First-principles data

| Compound | Case | Method | Association energy for Fermi level at the valence band maximum (positive if bound) [eV] | Association energy for Fermi level in the middle of the gap (positive if bound) [eV] | Association energy for Fermi level at the conduction band minimum (positive if bound) [eV] | Association energy for neutral pair from neutral constituents (positive if bound) [eV] |
|---|---|---|---|---|---|---|
| α-GaN | (Mg_Ga–Sn_Ga) defect complex | HSE06 | 0.35 | 0.48 | 0.48 | 3.55 |